Y3Pd2Ga (P4/mmm)
functional: PET-OMat-S (machine-learned potential)
frequency of the lowest Γ-point optical mode (negative values denote imaginary frequencies): 61.39 cm⁻¹

BiCaBaBr (R-3m)
functional: PBEsol
frequency of the lowest Γ-point optical mode (negative values denote imaginary frequencies): 38.40 cm⁻¹
average high-frequency dielectric constant: 6.373
long-wavelength refractive index n∞ averaged over polarisation directions: 2.525

SnMgAs2 (Pna21)
functional: PET-MAD-S 1.6 (machine-learned potential)
frequency of the lowest Γ-point optical mode (negative values denote imaginary frequencies): 47.08 cm⁻¹

A15 V3Ir (Pm-3n), +1.5% uniaxial strain along [001]
functional: SevenNet-0 (machine-learned potential)
frequency of the lowest Γ-point optical mode (negative values denote imaginary frequencies): 91.39 cm⁻¹

MnCr2Ta (F-43m), under biaxial strain of +2.4% in the (111) plane
functional: PBEsol
frequency of the lowest Γ-point optical mode (negative values denote imaginary frequencies): 209.5 cm⁻¹

Al2MoTi2 (C2/m)
functional: PET-MAD-S 1.6 (machine-learned potential)
frequency of the lowest Γ-point optical mode (negative values denote imaginary frequencies): 158.9 cm⁻¹

Mg2Sc2MoWO8 (C2/m), at 10 GPa
functional: r²SCAN
remark: not the ground state
frequency of the lowest Γ-point optical mode (negative values denote imaginary frequencies): -296.6 cm⁻¹

Al2In3SbAs4 (R3m)
functional: PET-MAD-S 1.6 (machine-learned potential)
frequency of the lowest Γ-point optical mode (negative values denote imaginary frequencies): 31.43 cm⁻¹
average κL at 300 K: 10.65 W/(m K)
κL (⊥ c, 300 K): 13.22 W/(m K)
c-axis phonon thermal conductivity κph at T = 300 K: 5.507 W/(m K)
κl,avg (300 K, no isotope scattering): 10.66 W/(m K)

ordered PbGe0.25Sn0.75 (Cmm2), [001] axis strained uniaxially by +1.2%
functional: r²SCAN
frequency of the lowest Γ-point optical mode (negative values denote imaginary frequencies): 13.75 cm⁻¹

Sn2AgAs3 (Cc)
functional: PET-OMat-S (machine-learned potential)
frequency of the lowest Γ-point optical mode (negative values denote imaginary frequencies): 25.22 cm⁻¹

LuGeBi (Cmcm)
functional: PBEsol
frequency of the lowest Γ-point optical mode (negative values denote imaginary frequencies): 50.71 cm⁻¹

AgAsSe (Pnma)
functional: PBEsol
frequency of the lowest Γ-point optical mode (negative values denote imaginary frequencies): 19.55 cm⁻¹